Compound  Symmetry  Case  Theory  Remark  Result
Nb2IrCo5  Amm2  -  r2SCAN+rVV10  -  cell volume per atom 12.2 Å³/atom
Fe-Hf-B glass (17 at.% Hf and 14 at.% B, balance Fe)  -  -  r2SCAN  a learned potential made the glass  harmonic specific heat at 500 K 0.339 J/(g K); harmonic specific heat at 600 K 0.343 J/(g K)
SnNi$_2$P  Pnma  -  r2SCAN  -  C11 174 GPa; C12 132 GPa; C13 99.9 GPa; C22 208 GPa; C23 98.1 GPa; C33 220 GPa
CaSrTe$_2$  R$\bar{3}$m  -  r2SCAN+rVV10  -  slope of ω(P) for the highest-energy phonon 6.0 cm-1/GPa; mode Grüneisen parameter of the highest-frequency phonon 1.19; minimum mode Grüneisen parameter for frequencies at or above 50 cm-1 1.19; bulk modulus of elasticity 39 GPa
MnP2O7  P63/m  -  r2SCAN+U  -  K/μ 1.36; longitudinal sound velocity 7.17 km/s; shear wave velocity 4.37 km/s; average speed of sound 4.83 km/s; T$_{Debye}$ 624 K; κ$_{min}$ 1.7 W m-1 K-1
Ni$_3$FeB$_2$  Fmm2  -  r2SCAN  not the ground state  length of lattice vector a 4.164 angstrom; cell parameter along the b axis 7.189 angstrom; cell parameter along the c axis 6.999 angstrom; density 8.038 g/cm^3; average nearest-neighbor distance ⟨d$_{NN}$⟩ 2.119 angstrom
Pm-3m TaIr3(110) on R-3m La2GeI2(0001)  -  -  r2SCAN+rVV10  this method failed a lab check: work of separation  ideal work of separation 0.94 J/m^2
Zr10CoSb5  I422  -  r2SCAN  -  total magnetic moment per atom 0.10 μ_B/atom
Ru$_3$Ta$_5$  Cmmm  -  r2SCAN  -  absorptive part of the interband relative permittivity at 3 eV 24; absorptive part of the interband relative permittivity at 5 eV 14
AlGaZnSe$_4$  I$\bar{4}$  at 300 K  r2SCAN  -  lattice thermal conductivity along the a axis 9.6 W m-1 K-1; lattice thermal conductivity κ$_l$ in the b direction 9.6 W m-1 K-1; c-axis lattice thermal conductivity 8.4 W m-1 K-1
SrGa2O4  C2  -  r2SCAN+D3(BJ)  -  average electron effective mass 0.37 m_e
SbSeO$_3$F  P2$_1$/m  electrons in the conduction band  HSE06 + SOC  -  Seebeck coefficient (1e+18 cm⁻³ doping, 300 K) -662 μV K⁻¹; Seebeck coefficient (1e+19 cm⁻³ doping, 300 K) -464 μV K⁻¹; Seebeck coefficient (1e+20 cm⁻³ doping, 300 K) -271 μV K⁻¹; Seebeck coefficient (1e+21 cm⁻³ doping, 300 K) -102 μV K⁻¹
Bi$_3$SbTe$_6$  R$\bar{3}$m  -  r2SCAN+rVV10  -  mean coefficient of linear thermal expansion at 100 K 12.7 ×10⁻⁶ K⁻¹; mean coefficient of linear thermal expansion at 200 K 13.8 ×10⁻⁶ K⁻¹; mean coefficient of linear thermal expansion at room temperature 14.0 ×10⁻⁶ K⁻¹; mean coefficient of linear thermal expansion at 400 K 14.1 ×10⁻⁶ K⁻¹; mean coefficient of linear thermal expansion at 500 K 14.2 ×10⁻⁶ K⁻¹; mean coefficient of linear thermal expansion at 700 K 14.2 ×10⁻⁶ K⁻¹
LaO$_2$  P$\bar{1}$  -  r2SCAN  -  electron density-of-states effective mass 6.4 m_e; conduction band effective density of states N$_c$ at room temperature 4.1e+20 cm^-3; separation between the lowest conduction band and the next one of the same spin 3.65 eV; spin splitting between the conduction band edges 3.50 eV; hole effective mass m$_h$* 3.1 m_e; hole DOS effective mass 2.0 m_e
C$_5$H$_7$BClNO$_2$  Pc  -  r2SCAN+rVV10  -  E_above_hull 205 meV per atom; cohesive energy per atom 4.86 eV atom⁻¹; density 1.56 g/cm^3
ZrNi4P2  P42/mnm  -  r2SCAN  -  zirconium phonon band centre 158 cm^-1; nickel phonon band centre 201 cm^-1; phosphorus phonon band centre 326 cm^-1
Au$_2$Ti  I4/mmm  -0.75% biaxial strain in the (110) plane  PBEsol  -  ε$_{zz}$ (z normal to the (110) plane) 0.455 %
Zn$_3$Y(100) surface  Pnma  outermost layer Zn, subsurface Zn and, on the other side, outermost layer Zn, subsurface YZn  r2SCAN  -  mean surface energy γ 1.32 J/m^2; average of the principal surface stresses (mean of both faces, tension positive) 0.6 N/m
Ru$_5$NbHf$_2$B$_2$  P4/mbm  -  r2SCAN  -  density of states at the Fermi level with spin-orbit coupling 0.29 per eV per atom; cohesive energy including spin-orbit coupling 6.84 eV atom⁻¹
AcBeZrN3  P21/m  -  r2SCAN  -  V$_{zz}$ at the Zr nucleus 6.47 ×10²¹ V/m²; EFG asymmetry (Zr) 0.95; Zr quadrupolar coupling constant C$_Q$ (absolute value) 27.5 MHz; highest Zr NQR frequency 7.34 MHz
Ga$_2$Ba$_3$As$_4$  Pnma  -  HSEsol  -  calculated band gap 1.08 eV
Zn$_2$RhNi  P4/mmm  -  r2SCAN  -  Ni 3d electron count per atom (filled states) 9.1; normalized first moment of the occupied Ni 3d projected density of states about E$_F$ -1.31 eV; Rh 4d electron count per atom (filled states) 8.8; normalized first moment of the occupied Rh 4d projected density of states about E$_F$ -2.31 eV; Zn 3d electron count per atom (filled states) 10; normalized first moment of the occupied Zn 3d projected density of states about E$_F$ -7.02 eV
Sb$_2$S$_3$  C2/m  Mg$_{Sb}$, site 4i at 0.13 0 0.49  r2SCAN+rVV10 with HSE06 band edges  -  ε(+/-) − E$_v$ 0.11 eV; E$_c$ − ε(+/-) 1.50 eV
Ga$_7$Cs  R$\bar{3}$m  -  r2SCAN  -  bare intraband plasma frequency ħω_p 2.48 eV; unscreened plasma energy (minimum over polarisation directions) 0.91 eV; lowest plasmon frequency 10.80 eV; solar-weighted absorptance of an optically thick sample 42 %; visible transmittance T$_{vis}$ at a film thickness of 10 nm 13 %; spectral width of the indefinite-permittivity range 0.01 eV